Computed values

Task: estimate the DFT (PBEsol) result for orthorhombic Nb2Ta (Cmmm).
Answer: unit cell volume 210.9 Å³, number of atoms in the cell 12 and volume per atom 17.57 Å³

Task: estimate the r2SCAN+rVV10 result for cubic Pa2RbCsS6 (Fm-3m).
Answer: unit cell volume 1160 Å³, number of atoms in the cell 40 and volume per atom 28.99 Å³

Task: estimate the r2SCAN meta-GGA result for trigonal Rb3ScAs2O8 (P-3m1).
Answer: unit cell volume 228.6 Å³ and number of atoms in the cell 14

Q: What does DFT (PBEsol) give for AgHg2InS4 (Pmn21)?
A: The unit cell volume is 393.8 Å³ and the number of formula units Z is 2.

Task: estimate the DFT (PBE) result for cubic Be3Co4B (Im-3m).
Answer: unit cell volume 133.1 Å³ and number of formula units Z 2

Q: What does HSE06 hybrid DFT give for orthorhombic Pb4BaSe5 (Immm)?
A: The unit cell volume is 616.1 Å³ and the number of formula units Z is 2.

Task: estimate the r2SCAN meta-GGA result for tetragonal Mg3Sb2O8 (I-42d).
Answer: unit cell volume 1277 Å³, number of formula units Z 8 and volume per atom 12.28 Å³

Q: What does r2SCAN meta-GGA give for Cd6S3Se2Te (C2/m)?
A: The unit cell volume is 539.5 Å³, the number of formula units Z is 2 and the volume per atom is 22.48 Å³.

Q: What does HSEsol give for hexagonal Sn2Se (P63/mmc)?
A: The unit cell volume is 152.2 Å³ and the number of atoms in the cell is 6.

Q: What does r2SCAN meta-GGA give for cubic SnRhTa (F-43m)?
A: The unit cell volume (Z = 4) is 233.2 Å³.

Q: What does MACE-MPA-0 (machine-learned potential) give for Cd7S5SeTe (R3m)?
A: The unit cell volume (hexagonal axes, Z = 3) is 937.1 Å³.

Task: estimate the SOGGA result for rhombohedral Ti2N (R-3m).
Answer: unit cell volume (hexagonal axes) 109.2 Å³, number of formula units Z 3 and volume per atom 12.13 Å³

Task: estimate the DFT (PBEsol) result for trigonal Bi2Mg2Eu (P-3m1).
Answer: unit cell volume 150.3 Å³, number of formula units Z 1 and volume per atom 30.07 Å³

Task: estimate the r2SCAN+D3(BJ) result for monoclinic SnHf2Te6 (C2/m).
Answer: unit cell volume (18 atoms) 581.4 Å³

Task: estimate the PET-MAD-S 1.6 (machine-learned potential) result for orthorhombic AgLi3Sr4As4 (Imm2).
Answer: unit cell volume (Z = 2) 577.2 Å³

Task: estimate the DFT-LDA result for tetragonal MgTi (P4/mmm) (remark: doubtful).
Answer: unit cell volume 35.69 Å³ and number of atoms in the cell 2

Task: estimate the HSE06 hybrid DFT result for monoclinic GaAgSeS (Cc).
Answer: unit cell volume 373.9 Å³ and number of formula units Z 4

Task: estimate the r2SCAN meta-GGA result for tetragonal RaTe3 (P-421m).
Answer: unit cell volume 305.2 Å³ and number of atoms in the cell 8

Q: What does PET-OMAD-S (machine-learned potential) give for tetragonal GaCu2BS4 (I-4)?
A: The unit cell volume (16 atoms) is 254.9 Å³.

Task: estimate the r2SCAN meta-GGA result for cubic Ca3N2.
Answer: unit cell volume 1482 Å³ and number of formula units Z 16

Task: estimate the SevenNet-l3i5 (machine-learned potential) result for hexagonal In2Ca (P63/mmc).
Answer: unit cell volume 167.3 Å³, number of atoms in the cell 6 and volume per atom 27.88 Å³

Q: What does DFT (PBE) give for phenacite-type Ge3N4?
A: The unit cell volume (14 atoms) is 177.7 Å³ and the volume per atom is 12.70 Å³.

Q: What does optB86b-vdW give for rhombohedral Ag2V2C (R-3m)?
A: The unit cell volume (hexagonal axes) is 201.3 Å³ and the number of atoms in the cell is 15.

Q: What does r2SCAN+rVV10 give for HfSeIBr (Pnma)?
A: The unit cell volume (16 atoms) is 514.1 Å³.